Calculated properties

| formula | space group | case | functional | remark | result | lab value |
|---|---|---|---|---|---|---|
| lithium carbodiimide | I4/mmm | - | r2SCAN | - | mh* (harmonic average over directions) 1.130 m_0 | - |
| GaAlP2 | P-4m2 | -2% biaxial strain in the (001) plane | LDA+SOC | - | mh* (harmonic average over directions) 0.316 m_0 | - |
| GaB3N3As | Cm | sheet, 1 layer | r2SCAN | - | mh* (harmonic average over directions) 0.246 m_0 | - |
| MgHgSeTe | P3m1 | - | WC | - | mh* (harmonic average over directions) 0.116 m_0 | - |
| magnesium carbodiimide | R-3m | (0001) in-plane biaxial strain of -1.2% | BLYP | - | mh* (harmonic average over directions) 1.248 m_0; strain energy Es 1.720 meV per atom; average in-plane normal stress (+ tensile, − compressive) -2.115 GPa | - |
| SnSiO4 | I-4 | in the unit cell of GeSiO4 | PBEsol | doubtful | mh* (harmonic average over directions) 3.128 m_0 | - |
| aluminium nitride | - | (0001) in-plane biaxial strain of +4.5% | PBEsol | - | mh* (harmonic average over directions) 0.607 m_0; Voigt–Reuss–Hill shear modulus 106.7 GPa; isotropic Young's modulus in the Voigt–Reuss–Hill (VRH) scheme 259.3 GPa; elastic modulus C11 304.8 GPa; elastic modulus C12 79.24 GPa | unstrained AlN (P63mc): shear modulus = 137 GPa (ceramic, 298 K, hot-pressed), C12 = 148.5 GPa (single crystal, ultrasonic pulse-echo); unstrained AlN (hexagonal, P63mc): Young's modulus = 330 GPa; unstrained AlN (wurtzite, P63mc): C11 = 410 GPa (300 K) |
| cubic perovskite caesium calcium fluoride | - | - | PBEsol | doubtful | mh* (harmonic average over directions) 3.387 m_0 | - |